At the r2SCAN+rVV10 level, amorphous Al52Hf32Si16 oxynitride with 10% N (remark: a learned potential made the glass) shows a phonon entropy Sph (T = 300 K) of 1.88 k_B per atom and a zero-point vibrational energy (ZPVE) of 85.5 meV per atom.
According to r2SCAN+rVV10, amorphous germanium-arsenic-selenium (15 at.% Ge, 18 at.% As and 67 at.% Se) (remark: a learned potential made the glass) has a phonon entropy Sph (T = 300 K) of 4.94 k_B per atom and a zero-point vibrational energy (ZPVE) of 27.4 meV per atom.
At the r2SCAN+rVV10 level, amorphous (Sn0.7Si0.3)O2 (remark: a learned potential made the glass) shows a phonon entropy Sph (T = 300 K) of 2.19 k_B per atom and a zero-point vibrational energy (ZPVE) of 79.2 meV per atom.
According to r2SCAN+rVV10, amorphous C73H27 at 2.521 g/cm³ (remark: a learned potential made the glass; the glass is under strong stress) has a phonon entropy Sph (T = 300 K) of 0.463 k_B per atom and a zero-point vibrational energy (ZPVE) of 214 meV per atom.
At the r2SCAN+rVV10 level, amorphous Ti-Nb-La-O (cation ratio Ti:Nb:La = 63:24:13) (remark: a learned potential made the glass) shows a phonon entropy Sph (T = 300 K) of 2.25 k_B per atom and a zero-point vibrational energy (ZPVE) of 71.6 meV per atom.
At the r2SCAN+rVV10 level, amorphous Hf-Zr-Y-O (cation ratio Hf:Zr:Y = 61:32:7) (remark: a learned potential made the glass) shows a phonon entropy Sph (T = 300 K) of 2.38 k_B per atom and a zero-point vibrational energy (ZPVE) of 67.2 meV per atom.
According to r2SCAN+rVV10, amorphous germanium-arsenic-tellurium (6 at.% Ge, 39 at.% As and 55 at.% Te) (remark: a learned potential made the glass) has a phonon entropy Sph (T = 300 K) of 5.53 k_B per atom and a zero-point vibrational energy (ZPVE) of 21.5 meV per atom.
At the r²SCAN level, amorphous iron-boron-phosphorus (67 at.% Fe, 17 at.% B and 16 at.% P) (remark: a learned potential made the glass) shows a phonon entropy Sph (T = 300 K) of 2.97 k_B per atom and a zero-point vibrational energy (ZPVE) of 49.7 meV per atom.
At the r2SCAN+rVV10 level, amorphous (Hf0.67Si0.26Zr0.07)O2 (remark: a learned potential made the glass) shows a phonon entropy Sph (T = 300 K) of 2.25 k_B per atom and a zero-point vibrational energy (ZPVE) of 77.1 meV per atom.
At the r²SCAN level, amorphous iron-molybdenum-boron (64 at.% Fe, 13 at.% Mo and 23 at.% B) (remark: a learned potential made the glass) shows a phonon entropy Sph (T = 300 K) of 3.02 k_B per atom and a zero-point vibrational energy (ZPVE) of 49.2 meV per atom.
At the r2SCAN+rVV10 level, amorphous germanium-antimony-tellurium (15 at.% Ge, 13 at.% Sb and 72 at.% Te) (remark: a learned potential made the glass) shows a phonon entropy Sph (T = 300 K) of 5.95 k_B per atom and a zero-point vibrational energy (ZPVE) of 18.0 meV per atom.
According to r2SCAN+rVV10, amorphous Al62Hf38 oxide (remark: a learned potential made the glass) has a phonon entropy Sph (T = 300 K) of 1.91 k_B per atom and a zero-point vibrational energy (ZPVE) of 81.5 meV per atom.
At the r2SCAN+rVV10 level, amorphous Zn49Ge22Hf17Sn12 oxide (remark: a learned potential made the glass) shows a phonon entropy Sph (T = 300 K) of 2.54 k_B per atom and a zero-point vibrational energy (ZPVE) of 66.5 meV per atom.
According to r2SCAN+rVV10, amorphous germanium-tellurium-sulfur (9 at.% Ge, 71 at.% Te and 20 at.% S) (remark: a learned potential made the glass; the alloy has partly unmixed) has a phonon entropy Sph (T = 300 K) of 5.54 k_B per atom and a zero-point vibrational energy (ZPVE) of 23.2 meV per atom.
At the r2SCAN+rVV10 level, amorphous Al-Zn-O (cation ratio Al:Zn = 64:36) (remark: a learned potential made the glass) shows a phonon entropy Sph (T = 300 K) of 2.01 k_B per atom and a zero-point vibrational energy (ZPVE) of 80.8 meV per atom.
According to r2SCAN+rVV10, amorphous Zn-W-In-O (cation ratio Zn:W:In = 74:20:6) (remark: a learned potential made the glass) has a phonon entropy Sph (T = 300 K) of 2.85 k_B per atom and a zero-point vibrational energy (ZPVE) of 63.1 meV per atom.
According to r2SCAN+rVV10, amorphous Al-Si-Y-O (cation ratio Al:Si:Y = 53:34:13) (remark: a learned potential made the glass) has a phonon entropy Sph (T = 300 K) of 1.76 k_B per atom and a zero-point vibrational energy (ZPVE) of 92.6 meV per atom.
At the r2SCAN+rVV10 level, amorphous Ta50Nb35La15 oxide (remark: a learned potential made the glass) shows a phonon entropy Sph (T = 300 K) of 2.50 k_B per atom and a zero-point vibrational energy (ZPVE) of 69.6 meV per atom.
According to r2SCAN+rVV10, amorphous Si-Sr-Ca-O (cation ratio Si:Sr:Ca = 60:24:16) (remark: a learned potential made the glass) has a phonon entropy Sph (T = 300 K) of 2.15 k_B per atom and a zero-point vibrational energy (ZPVE) of 87.2 meV per atom.
According to r²SCAN, amorphous Mo55Ni34Co11 (remark: a learned potential made the glass; some cells are partly ordered) has a phonon entropy Sph (T = 300 K) of 3.88 k_B per atom and a zero-point vibrational energy (ZPVE) of 32.9 meV per atom.
According to r²SCAN, amorphous Co71Ta18P11 (remark: a learned potential made the glass) has a phonon entropy Sph (T = 300 K) of 3.68 k_B per atom and a zero-point vibrational energy (ZPVE) of 36.7 meV per atom.
At the r2SCAN+rVV10 level, amorphous IGZO (In:Ga:Zn = 71:16:13) (remark: a learned potential made the glass) shows a phonon entropy Sph (T = 300 K) of 2.65 k_B per atom and a zero-point vibrational energy (ZPVE) of 61.1 meV per atom.
According to r2SCAN+rVV10, amorphous La-Zr-O (cation ratio La:Zr = 66:34) (remark: a learned potential made the glass) has a phonon entropy Sph (T = 300 K) of 2.89 k_B per atom and a zero-point vibrational energy (ZPVE) of 54.9 meV per atom.
According to r2SCAN+rVV10, amorphous germanium-silicon-tellurium-selenium (13 at.% Ge, 18 at.% Si, 22 at.% Te and 47 at.% Se) (remark: a learned potential made the glass) has a phonon entropy Sph (T = 300 K) of 4.73 k_B per atom and a zero-point vibrational energy (ZPVE) of 31.8 meV per atom.
According to r2SCAN+rVV10, amorphous Si-Ca-La-O (cation ratio Si:Ca:La = 54:27:19) (remark: a learned potential made the glass) has a phonon entropy Sph (T = 300 K) of 2.16 k_B per atom and a zero-point vibrational energy (ZPVE) of 84.2 meV per atom.
At the r2SCAN+rVV10 level, amorphous AsSe4 (remark: a learned potential made the glass) shows a phonon entropy Sph (T = 300 K) of 5.24 k_B per atom and a zero-point vibrational energy (ZPVE) of 25.0 meV per atom.
At the r²SCAN level, amorphous Ni5TaB4 (remark: a learned potential made the glass) shows a phonon entropy Sph (T = 300 K) of 2.68 k_B per atom and a zero-point vibrational energy (ZPVE) of 60.1 meV per atom.
According to r2SCAN+rVV10, amorphous (Hf0.67Si0.27Zr0.06)O2 (remark: a learned potential made the glass) has a phonon entropy Sph (T = 300 K) of 2.25 k_B per atom and a zero-point vibrational energy (ZPVE) of 77.5 meV per atom.
At the r2SCAN+rVV10 level, amorphous Hf74Ge26 oxide (remark: a learned potential made the glass) shows a phonon entropy Sph (T = 300 K) of 2.37 k_B per atom and a zero-point vibrational energy (ZPVE) of 70.7 meV per atom.
According to r2SCAN+rVV10, amorphous Nb-Ba-Si-O (cation ratio Nb:Ba:Si = 53:27:20) (remark: a learned potential made the glass) has a phonon entropy Sph (T = 300 K) of 2.56 k_B per atom and a zero-point vibrational energy (ZPVE) of 72.9 meV per atom.
At the r2SCAN+rVV10 level, amorphous germanium-antimony-selenium-sulfur (7 at.% Ge, 23 at.% Sb, 20 at.% Se and 50 at.% S) (remark: a learned potential made the glass) shows a phonon entropy Sph (T = 300 K) of 4.47 k_B per atom and a zero-point vibrational energy (ZPVE) of 33.0 meV per atom.
According to r2SCAN+rVV10, amorphous Hf31Zr3.1O61.3N4.6 (remark: a learned potential made the glass) has a phonon entropy Sph (T = 300 K) of 2.44 k_B per atom and a zero-point vibrational energy (ZPVE) of 67.6 meV per atom.